r²SCAN with HSE06 band edges predicts that In(Mo) in lithium indium molybdenum oxide (LiInMo₃O₈) (P3m1, No. 156) (in the growth that favours it most) (remark: further charges may be stable) has a defect formation energy with EF halfway between the VBM and CBM of 2.44 eV.
r2SCAN meta-GGA predicts that Cs₂NaSnOF₅ (I4mm, No. 107) has a hole effective mass in the ab plane of 1.6 mₑ.
HSE06 + spin-orbit coupling gives magnesium palladium silicide (Mg₅Pd₁₀Si₁₆) (F-43m, No. 216) an intrinsic Seebeck coefficient at 300 K of -77 μV/K, an intrinsic Seebeck coefficient at 600 K of -59 μV/K and an intrinsic Seebeck coefficient at 900 K of -47 μV/K.
r2SCAN meta-GGA predicts that Te(As) (site 1 of 5) in Ga₃Al₄P₂As₅ (R3m, No. 160) (1 in 15) has an energy of substitution of 1.44 eV.
HSE06 hybrid DFT gives Mo on Al's site in amorphous HfAl2O5 (remark: this method missed its lab check; a learned potential made the glass; often inside a band) a standard deviation over sites of the vertical charge transition level above the VBM, charge 0 to -1 of 0.27 eV.
r2SCAN meta-GGA gives the Hf-Ti-Mn compound HfTiMn₄ (R3m, No. 160) a volume dependence of the magnetic moment, ∂ln m/∂ln V of 2.67.
r2SCAN meta-GGA gives copper magnesium vanadium oxide (CuMg₂V₂O₈) (P2₁/c, No. 14) a percent change in lattice parameter a per 1% change in volume of 0.19, a per cent change in b-axis length for a unit-cell volume change of 1 per cent of 0.25 and a per cent change in c-axis length for a unit-cell volume change of 1 per cent of 0.48.
r²SCAN+rVV10 gives BaYTe2F (P4/mmm) (at 300 K) a force from third-order IFCs as % of that from second-order IFCs at classical thermal displacements of 20, a 100 × τ_4ph⁻¹/τ_total⁻¹ for heat-carrying modes of 20 and a percentage of lattice thermal conductivity from wave-like tunnelling of 5.
r2SCAN meta-GGA predicts that cesium sodium chromium hydride (Cs₂NaCrH₆) (P-3m1, No. 164) has a calculated bandgap of 3.26 eV.
r²SCAN+U shifted to the HSE06 gap predicts that GdMnTeO₆ (C2/c, No. 15) has a refractive index in the long-wavelength limit of 1.96, a high-frequency dielectric constant of 3.83, a refractive index n (λ = 589 nm) of 2.00, a long-wavelength Δn of 0.154, an optical anisotropy Δn (589 nm) of 0.177 and an Abbe's number of 25.
r²SCAN+rVV10 predicts that SrTeSe2 (Pmn21) has a main component Vzz of the EFG tensor at Se of 40.3 ×10²¹ V/m² and an EFG asymmetry parameter η at the Se site of 0.12.
r2SCAN meta-GGA gives Y2Sn (P-62m) an average Bader volume of Y of 21.0 Å³ and an average Bader volume of Sn of 46.1 Å³.
a learned potential gives amorphous As40Sb15Te45 a ρ of 5.534 g/cm3, a total atomic number density of 31.545 atoms/nm³ and an average coordination number of 2.812.
r²SCAN + spin-orbit coupling gives holes in CdSiSb₂ (I-42d, No. 122) (remark: The undoped crystal's own electrons and holes change the coefficient by 10 μV/K or more up to 10¹⁹ per cm³ at 900 K, and the second set's often at heavier doping and lower temperature too. Those values hang on the gap, and on giving electrons and holes the same relaxation time. r2SCAN usually makes a gap too narrow. HSE06 gives these bands a gap of 0.84 eV) a Seebeck coefficient at 300 K and a carrier concentration of 1e+18 cm⁻³ of 307 μV/K, a Seebeck coefficient at 300 K and a carrier concentration of 1e+19 cm⁻³ of 158 μV/K, a Seebeck coefficient at 300 K and a carrier concentration of 1e+20 cm⁻³ of 76 μV/K and a Seebeck coefficient at 300 K and a carrier concentration of 1e+21 cm⁻³ of 29 μV/K.
r2SCAN meta-GGA predicts that the (1 0 1) face of strontium iron oxide (Sr₃Fe₂O₇) (I4/mmm, No. 139) (terminated by a half layer of O over FeO, O and Sr) has a mean tensile surface stress (τ11 + τ22)/2 of 1.0 N/m.
HSE06 hybrid DFT predicts that α-Li₃BN₂ (at 5 GPa) has a calculated bandgap of 4.81 eV.
r2SCAN meta-GGA predicts that Ba2ScSnO6 (Fm-3m) has a mass density of 6.17 g/cm3.
HSE06 hybrid DFT predicts that the Ta-Sc-Ru compound TaSc₂Ru₃ (P4/mmm, No. 123) has an average volume per atom of 16.0 Å^3/atom.
HSE06 + spin-orbit coupling predicts that free carriers (electrons) in Pt₂GeO₆ (C2/m, No. 12) has a maximum S²σ/τ at 300 K of 6.1 ×10¹⁰ W/(m K² s), a maximum S²σ/τ at 600 K of 21 ×10¹⁰ W/(m K² s) and a maximum S²σ/τ at 900 K of 39 ×10¹⁰ W/(m K² s).
r2SCAN meta-GGA gives K₃VMo₃O₁₃·2H₂O (C2/m, No. 12) a modulus of elasticity in shear of 15.6 GPa, a modulus of elasticity of 40.1 GPa, a Poisson's ratio σ of 0.28, a mass density of 3.41 g/cm3, a modulus of hydrostatic compression of 30.7 GPa and an elastic anisotropy index Aᵁ of 0.42.
GGA-PBEsol predicts that the In₂AlN₂As (1 0 0) surface (Imm2, No. 44) (9.2 Å film) has a CBM depth below vacuum of 4.66 eV.
HSE06 + spin-orbit coupling predicts that holes in Ba₅OSe₄ (I4, No. 79) has a Seebeck coefficient at 900 K and a carrier concentration of 1e+18 cm⁻³ of 730 μV/K, a Seebeck coefficient at 900 K and a carrier concentration of 1e+19 cm⁻³ of 532 μV/K, a Seebeck coefficient at 900 K and a carrier concentration of 1e+20 cm⁻³ of 337 μV/K and a Seebeck coefficient at 900 K and a carrier concentration of 1e+21 cm⁻³ of 157 μV/K.
r2SCAN meta-GGA gives pyrochlore La₂Ce₂O₇ a calculated bandgap of 2.52 eV.
r2SCAN meta-GGA gives calcium aluminum niobium oxide (Ca₂AlNbO₆) (Fm-3m, No. 225) a K0 of 192 GPa.